Simulation summary

r2SCAN meta-GGA gives Sc4P3Te [P63/mmc] a unit cell volume of 324.2 Å³ and a number of formula units Z of 2.